First-principles data

* La5Ru3Ga2 (space group I213, cubic): DFT (r2SCAN) heat of formation -0.5 eV per atom